First-principles data

- Sc2WIr5B2 (P4/mbm): r2SCAN meta-GGA EFG tensor eigenvalue V_zz for B -0.56 ×10²¹ V/m², B quadrupolar coupling constant C_Q (absolute value) 0.550 MHz, highest nuclear quadrupole resonance frequency of boron 0.275 MHz
- Al₄Au₃Np₂Si₂ (Cmmm, No. 65): r2SCAN meta-GGA EFG tensor eigenvalue V_zz for Si 3.04 ×10²¹ V/m²
- PaNi₂TeO₈ (Cmmm, No. 65): r2SCAN+U EFG tensor eigenvalue V_zz for Ni -3.16 ×10²¹ V/m², EFG asymmetry (Ni) 0.01, Ni quadrupolar coupling constant C_Q (absolute value) 12.4 MHz, highest nuclear quadrupole resonance frequency of nickel 6.19 MHz, EFG tensor eigenvalue V_zz for Te -13.1 ×10²¹ V/m², EFG asymmetry (Te) 0.08
- CdAg₂SiSe₂S₂ (Fmm2, No. 42): r2SCAN meta-GGA EFG tensor eigenvalue V_zz for Se 24.3 ×10²¹ V/m², EFG asymmetry (Se) 0.75, EFG tensor eigenvalue V_zz for S 10.1 ×10²¹ V/m², EFG asymmetry (S) 0.26, S quadrupolar coupling constant C_Q (absolute value) 16.9 MHz, highest nuclear quadrupole resonance frequency of sulfur 8.56 MHz
- C₁₃H₁₄N₄O₃S (P1̄, No. 2): r2SCAN+rVV10 EFG tensor eigenvalue V_zz for S 2.05 ×10²¹ V/m², EFG asymmetry (S) 0.41, S quadrupolar coupling constant C_Q (absolute value) 3.44 MHz, highest nuclear quadrupole resonance frequency of sulfur 1.77 MHz
- HoReB4 (Pbam): r2SCAN meta-GGA EFG tensor eigenvalue V_zz for Re 9.18 ×10²¹ V/m², EFG asymmetry (Re) 0.44, Re quadrupolar coupling constant C_Q (absolute value) 431 MHz, highest nuclear quadrupole resonance frequency of rhenium 125 MHz
- Sn₂Zn₃La₃ (Cmcm, No. 63): r2SCAN meta-GGA EFG tensor eigenvalue V_zz for Sn -7.40 ×10²¹ V/m², EFG asymmetry (Sn) 0.82
- RhY₆P₂Se₃ (C2/m, No. 12): r2SCAN meta-GGA EFG tensor eigenvalue V_zz for Rh 3.09 ×10²¹ V/m², EFG asymmetry (Rh) 0.26, EFG tensor eigenvalue V_zz for P 0.47 ×10²¹ V/m², EFG asymmetry (P) 0.18